According to r²SCAN, monoclinic Ca₂Mn₂Ge₂N in C2/m has an elastic stiffness C46 of 11.2 GPa. At the DFT-LDA level, tetragonal MgLiP in P4/nmm shows an E_form of -0.7 eV atom⁻¹. According to r2SCAN+rVV10, orthorhombic Cs₂LiSrCl₅ in Cmc2₁ has a ΔE(VB1–VB2) of 0.00 eV. According to HSE, tetragonal La₂CoO₄ in P4₂/ncm has a calculated energy gap of 2.9 eV. According to r²SCAN, sillenite-type Bi₁₂SiO₂₀ has an E_form of -1.5 eV atom⁻¹. At the r2SCAN+U level, monoclinic SrMo₂O₂(P₂O₇)₂ in P2₁/c shows an E above hull of 0.0 meV/atom and a crystal density of 3.72 g/cm3. At the r2SCAN+rVV10 level, the (001) surface of Mg2HgZn2Se5 in I-4m2 (ending in half a plane of Hg over Se, from the bulk band edges) shows a surface electron affinity (EA) of 4.2 eV. According to HSE, tetragonal AgGaZn₅ in P4/mmm has a volume of 17 A^3/atom. At the GGA-PBEsol level, monoclinic Mg₄CdZnS₆ in P2/m (P = 2 GPa) shows a hole effective mass m_h* harmonically averaged over directions of 0.724 m_e. According to r²SCAN, a neutral vacancy on the Sr sublattice in orthorhombic Sr₂Cu₂O₅ in Pbam (strontium-rich environment) has a formation energy E_f of 9.4 eV. According to r²SCAN, triclinic TaTeO₅ in P1 (remark: signs depend on the cell's orientation) has a lattice contribution to the linear electro-optic coefficient r62 of -8.04 pm/V, a lattice contribution to the linear electro-optic coefficient r53 of -4.82 pm/V, a lattice contribution to the linear electro-optic coefficient r21 of -4.11 pm/V, a lattice contribution to the linear electro-optic coefficient r32 of -4.47 pm/V, a lattice contribution to the linear electro-optic coefficient r11 of -3.62 pm/V and a lattice contribution to the linear electro-optic coefficient r31 of -2.44 pm/V. At the r²SCAN level, rhombohedral BaSc₂Ni₉ in R-3m shows a DOS at E_F of 0.85 per eV per atom.